Simulation summary

Calculations on Hg6S5Se [C2/m] with r²SCAN yield a mean distance from the Hg site to its 6 nearest neighbours of 2.780 Å.